DFT results

According to r²SCAN+U, the (10-2) surface of MnGaF5 in C2/c has a surface energy σ of 0.48 J/m^2. At the r²SCAN level, a (001)-oriented surface of O6 P1 Sr1 V1 in P2_1/c (terminated by O over Sr) shows a surface energy σ of 0.71 J/m^2. At the MACE-MPA-0 (machine-learned potential) level, a (10-10)-oriented surface of Ga2 Ge1 Rh2 in P-3m1 (t_film = 14.3 Å) shows a surface energy σ of 1.33 J/m^2. According to r²SCAN+rVV10, a (131)-oriented surface of S6 Sn5 in C2/m (terminated by S6 Sn5 over S6 Sn5) has a surface energy σ of 0.35 J/m^2. At the r²SCAN level, a (201)-oriented surface of As1 Cd1 Sb1 in Pna2_1 shows a surface energy σ of 0.41 J/m^2. At the r²SCAN level, a (001)-oriented surface of Al2 Ge1 Mn1 in P4/nmm shows a surface energy σ of 0.89 J/m^2. At the r²SCAN level, a (100)-oriented surface of Co2 O3 in Pbcn (ISPIN = 1) shows a surface energy σ of 1.61 J/m^2. According to r²SCAN+rVV10, the (0001) surface of Sn3Sb4 in R-3m has a surface energy σ of 0.45 J/m^2. According to GGA-PBEsol, a (110)-oriented surface of Mn1 Ta1 in Pm-3m (t_film = 10.7 Å) has a surface energy σ of 3.23 J/m^2. At the r²SCAN+rVV10 level, the (221) surface of HfOS in P213 shows a surface energy σ of 1.23 J/m^2. At the GGA-PBEsol level, a (11-20)-oriented surface of Cu1 Ge1 Sr1 in P-6m2 (t_film = 6.2 Å) shows a surface energy σ of 1.02 J/m^2. According to GGA-PBEsol, the (110) surface of TiNb4Mo5 in P4/mmm (4.5 Å film) has a surface energy σ of 2.77 J/m^2.